Simulation summary

## SbGa3P2As2 (space group R3m)
DFT (PBEsol) results
density of states within about 0.2 eV of the Fermi level: 0.343 states/eV per atom

## La$_{2}$Co$_{3}$Ru (space group C2/m), double counting: fixed, bands: r2scan, kelvin: 600
r²SCAN+DMFT at 600 K with a fixed double counting results
magnetic ions' share of the states at the poorer edge of the gap by DMFT, taken as 0 if there is no gap or a wide band sets it: 0.00 %

## cubic pyrochlore scandium pyrogermanate, gap: HSE06, wavelength: 589, thickness: 500
r²SCAN with independent particles and HSE06's gap, at 589 nm results
refractive index at 589 nm, if that lies below the direct gap: 2.02
birefringence at 589 nm, if that lies below the direct gap: 0.000

## KTlO (space group C2/m)
HSE06+SOC results
undoped conductivity over relaxation time (900 K): 0.00011 ×10¹⁸ per Ω m s

## MgNb$_{2}$C (space group P6$_{3}$/mmc)
DFT (r2SCAN) results
states at the Fermi level per eV per atom of its element (Nb 4d): 0.56
states at the Fermi level per eV per atom of its element (C 2p): 0.041

## Ba$_{2}$AlO$_{3}$Br (space group P4/nmm)
DFT (PBEsol) results
lowest optical phonon at the zone centre (negative if imaginary): 32.82 cm⁻¹
mean electronic relative permittivity: 4.044
long-wavelength refractive index (mean over directions): 2.011
birefringence (extraordinary less ordinary index): -0.019

## K$_{3}$Gd(PO$_{4}$)$_{2}$ (space group P2$_{1}$/m)
DFT (r2SCAN) results
gap slope with pressure: 45.5 meV/GPa
calculated gap slope with log volume: -2.64 eV
calculated least direct gap slope with log volume: -2.75 eV
log moment slope with log volume: 0.00
hydrostatic bulk modulus: 57.9 GPa

## largely disordered RuSc on amorphous HfSiO4 with 7 O/nm² between them
r²SCAN with HSE06 band edges results
remark: a learned potential made the glass; doubtful
hole barrier: 4.795 eV

## gallium(III) sulfide (space group P$\bar{3}$m1)
r²SCAN+rVV10 results
barrier to sliding: 2.20 meV/Å²

## AlIn$_{3}$GeO$_{8}$ (space group Cm)
DFT (PBEsol) results
transverse speed of sound in a polycrystal: 2.878 km/s
elastic Debye temperature: 415.9 K

## La$_{5}$Pb$_{3}$ (space group P6$_{3}$/mcm)
DFT (r2SCAN) results
states at Fermi level with spin-orbit coupling: 0.53 per eV per atom

## Sr4Cu2O7 (space group P21/c)
DFT (r2SCAN) results
shear modulus: 60.6 GPa
Young's modulus: 153 GPa
Poisson ratio: 0.26
density: 5.45 g/cm³
hydrostatic bulk modulus: 105 GPa
universal anisotropy index: 0.20